{"compound": "Ba-Ir-In-Sn compound Ba2Ir2InSn3", "space_group": "No. 8", "method": "r2SCAN", "convex hull distance ΔE_hull [meV atom⁻¹]": 4, "cohesive energy Ec [eV/atom]": 4.39, "density of states at the Fermi level [per eV per atom]": 0.51, "Sommerfeld constant without mass enhancement [mJ/(mol K²)]": 9.68, "D_calc [g/cm3]": 8.77, "ΔHf (incl. SOC) [eV/atom]": -0.574}
{"compound": "Co-Ga compound CoGa3", "space_group": "No. 136", "experiment": "Sommerfeld coefficient 2.5 mJ/(mol K²) (tetragonal)", "method": "r2SCAN", "convex hull distance ΔE_hull [meV atom⁻¹]": 0.0, "cohesive energy Ec [eV/atom]": 3.50, "density of states at the Fermi level [per eV per atom]": 0.20, "Sommerfeld constant without mass enhancement [mJ/(mol K²)]": 1.88, "D_calc [g/cm3]": 7.28}
{"compound": "barium magnesium germanide (Ba2Mg3Ge4)", "space_group": "No. 12", "method": "r2SCAN", "convex hull distance ΔE_hull [meV atom⁻¹]": 7, "cohesive energy Ec [eV/atom]": 3.31, "density of states at the Fermi level [per eV per atom]": 0.29, "Sommerfeld constant without mass enhancement [mJ/(mol K²)]": 6.21, "D_calc [g/cm3]": 4.64}
{"compound": "La8RhIr3Au4", "space_group": "R-3m", "method": "r2SCAN", "convex hull distance ΔE_hull [meV atom⁻¹]": 39, "cohesive energy Ec [eV/atom]": 5.34, "density of states at the Fermi level [per eV per atom]": 0.43, "Sommerfeld constant without mass enhancement [mJ/(mol K²)]": 16.2, "D_calc [g/cm3]": 9.59, "ΔHf (incl. SOC) [eV/atom]": -0.821}
{"compound": "lanthanum americium nitride (LaAm4N5)", "space_group": "No. 87", "method": "r2SCAN", "convex hull distance ΔE_hull [meV atom⁻¹]": 23, "cohesive energy Ec [eV/atom]": 5.02, "density of states at the Fermi level [per eV per atom]": 0.74, "Sommerfeld constant without mass enhancement [mJ/(mol K²)]": 17.4, "D_calc [g/cm3]": 12.11, "ΔHf (incl. SOC) [eV/atom]": -1.412}
{"compound": "nickel iridium arsenide (NiIrAs)", "space_group": "No. 129", "method": "r2SCAN", "convex hull distance ΔE_hull [meV atom⁻¹]": 189, "cohesive energy Ec [eV/atom]": 4.98, "density of states at the Fermi level [per eV per atom]": 0.11, "Sommerfeld constant without mass enhancement [mJ/(mol K²)]": 0.81, "D_calc [g/cm3]": 13.59, "ΔHf (incl. SOC) [eV/atom]": -0.074}
{"compound": "LaPdGe2", "space_group": "Immm", "method": "r2SCAN", "convex hull distance ΔE_hull [meV atom⁻¹]": 30, "cohesive energy Ec [eV/atom]": 4.80, "density of states at the Fermi level [per eV per atom]": 0.36, "Sommerfeld constant without mass enhancement [mJ/(mol K²)]": 3.40, "D_calc [g/cm3]": 7.73}
{"compound": "Mg-Au-In compound Mg3Au2In", "space_group": "No. 123", "method": "r2SCAN", "convex hull distance ΔE_hull [meV atom⁻¹]": 29, "cohesive energy Ec [eV/atom]": 2.85, "density of states at the Fermi level [per eV per atom]": 0.30, "Sommerfeld constant without mass enhancement [mJ/(mol K²)]": 4.26, "D_calc [g/cm3]": 8.36, "ΔHf (incl. SOC) [eV/atom]": -0.465}
{"compound": "La5Pd2As", "space_group": "I4/mcm", "method": "r2SCAN", "convex hull distance ΔE_hull [meV atom⁻¹]": 98, "cohesive energy Ec [eV/atom]": 4.64, "density of states at the Fermi level [per eV per atom]": 1.06, "Sommerfeld constant without mass enhancement [mJ/(mol K²)]": 20.00, "D_calc [g/cm3]": 7.25}
{"compound": "barium silver bismuth oxide (Ba2AgBiO6)", "space_group": "No. 225", "method": "r2SCAN", "convex hull distance ΔE_hull [meV atom⁻¹]": 45, "cohesive energy Ec [eV/atom]": 4.28, "density of states at the Fermi level [per eV per atom]": 0.25, "Sommerfeld constant without mass enhancement [mJ/(mol K²)]": 5.9, "D_calc [g/cm3]": 7.61, "ΔHf (incl. SOC) [eV/atom]": -1.608}
{"compound": "Ni-Ir-Zn compound Ni7IrZn4", "space_group": "No. 2", "method": "r2SCAN", "convex hull distance ΔE_hull [meV atom⁻¹]": 39, "cohesive energy Ec [eV/atom]": 3.93, "density of states at the Fermi level [per eV per atom]": 0.75, "Sommerfeld constant without mass enhancement [mJ/(mol K²)]": 21.2, "D_calc [g/cm3]": 10.37, "ΔHf (incl. SOC) [eV/atom]": -0.137}
{"compound": "Hf3CN2", "space_group": "No. 164", "method": "r2SCAN", "convex hull distance ΔE_hull [meV atom⁻¹]": 18, "cohesive energy Ec [eV/atom]": 7.71, "density of states at the Fermi level [per eV per atom]": 0.26, "Sommerfeld constant without mass enhancement [mJ/(mol K²)]": 3.66, "D_calc [g/cm3]": 13.37, "ΔHf (incl. SOC) [eV/atom]": -1.662}
{"compound": "titanium molybdenum nitride (Ti3MoN4)", "space_group": "No. 221", "method": "r2SCAN", "convex hull distance ΔE_hull [meV atom⁻¹]": 95, "cohesive energy Ec [eV/atom]": 6.35, "density of states at the Fermi level [per eV per atom]": 0.56, "Sommerfeld constant without mass enhancement [mJ/(mol K²)]": 10.48, "D_calc [g/cm3]": 6.37}
{"compound": "VRh4Zn2Ge", "space_group": "P4/mmm", "method": "r2SCAN", "convex hull distance ΔE_hull [meV atom⁻¹]": 27, "cohesive energy Ec [eV/atom]": 4.68, "density of states at the Fermi level [per eV per atom]": 0.28, "Sommerfeld constant without mass enhancement [mJ/(mol K²)]": 5.36, "D_calc [g/cm3]": 10.27}
{"compound": "iridium tantalum sulfide (Ir2Ta9S6)", "space_group": "No. 189", "method": "r2SCAN", "convex hull distance ΔE_hull [meV atom⁻¹]": 77, "cohesive energy Ec [eV/atom]": 6.96, "density of states at the Fermi level [per eV per atom]": 0.35, "Sommerfeld constant without mass enhancement [mJ/(mol K²)]": 13.9, "D_calc [g/cm3]": 11.47, "ΔHf (incl. SOC) [eV/atom]": -0.873}
{"compound": "MnSnSb2O8", "space_group": "No. 65", "method": "r2SCAN+U", "convex hull distance ΔE_hull [meV atom⁻¹]": 26, "density of states at the Fermi level [per eV per atom]": 0.04, "Sommerfeld constant without mass enhancement [mJ/(mol K²)]": 1.1, "D_calc [g/cm3]": 6.34, "ΔHf (incl. SOC) [eV/atom]": -1.800}